r²SCAN predicts that BaZrN2 [P4/nmm, No. 129] (remark: doubtful: two programs disagree under PBEsol) has a unit cell volume (Z = 2) of 146.2 Å³. PET-OMAD-S (machine-learned potential) gives beta-elemental tin [I4_1/amd, No. 141] a unit-cell volume (4 atoms) of 107.1 Å³. GGA-PBEsol predicts that HfZr2Ti2N5 [Immm] has a cell volume of 216.2 Å³, a number of formula units Z of 2 and a volume per atom of 10.81 Å³. r²SCAN predicts that Mo4N3 [I4/mmm, No. 139] has a unit cell volume of 154.1 Å³ and a number of atoms in the cell of 14. r2SCAN+U predicts that RbAuMo2F6 [Fm-3m] has a unit cell volume of 621.6 Å³, a number of formula units Z of 4 and a volume per atom of 15.54 Å³. SevenNet-l3i5+D3(BJ) (machine-learned potential) gives NaAgN2O4 [Cm, No. 8] (remark: doubtful: it relaxed to a cell whose proportions differ from the given one's by over 8%) a cell volume V (16 atoms) of 212.7 Å³. PBE+U gives Gd4Ni3Al16 [P4/mmm] a cell volume V of 412.2 Å³ and a number of atoms in the cell of 23. r2SCAN+U+rVV10 predicts that Tl2MoSCl5 [I4mm] has a unit cell volume of 459.7 Å³ and a number of atoms in the cell of 18.